orthorhombic Al2 As1 Sb1 in Pmm2 by PET-OMat-S (machine-learned potential) → conventional cell volume 320.5 Å³, number of formula units Z 3
hexagonal B2 Pt6 Sr1 in P6/mmm by PBEsol → conventional cell volume (9 atoms) 148.1 Å³
tetragonal Al2 Sc1 Zr9 in P4/mmm by r2SCAN → conventional cell volume 262.1 Å³, number of atoms in the cell 12
rhombohedral Cl1 O6 Pa3 in R-3m by PBE → conventional cell volume (hexagonal axes, Z = 3) 458.4 Å³
tetragonal Lu1 Nb1 O8 Si2 in I-4m2 by MACE-MPA-0 (machine-learned potential) → conventional cell volume 268.1 Å³, number of formula units Z 2, volume per atom 11.17 Å³
trigonal Hg2 Mg1 Se1 Te2 in P3m1 by revPBE+D3 → conventional cell volume 193.9 Å³, number of formula units Z 1, volume per atom 32.31 Å³
NbO2 in Pa-3 by OFR2 → conventional cell volume 127.8 Å³, number of atoms in the cell 12, volume per atom 10.65 Å³
orthorhombic Ag3 Co2 Cu3 in Amm2 by MACE-MPA-0 (machine-learned potential) → conventional cell volume 225.5 Å³, number of formula units Z 2, volume per atom 14.09 Å³